Simulation summary

compound  symmetry  method  cell volume V (Z = 2) [Å³]  volume per atom [Å³]
Ir2PtBiO6  Cmmm  r²SCAN  243.4  12.17